Simulation summary

Q: What does r²SCAN + SOC give for valence-band holes in RbZn(HSeO3)2Cl in P2/c, monoclinic (remark: The holes are so heavy that they may hop rather than move in bands, which the calculation assumes)?
A: The Seebeck coefficient at 600 K (doping 1e+18 per cm³) is 798 μV/K, the Seebeck coefficient at 600 K (doping 1e+19 per cm³) is 599 μV/K, the Seebeck coefficient at 600 K (doping 1e+20 per cm³) is 401 μV/K and the Seebeck coefficient at 600 K (doping 1e+21 per cm³) is 204 μV/K.

Q: What does r²SCAN+U give for Fe2Al4Si5O18 in Cccm?
A: The energy of formation is -2.99 eV/atom.
Experimentally, Fe2Al4Si5O18 (Cccm) has a formation enthalpy of -8471 kJ/mol (ferrocordierite, 298 K).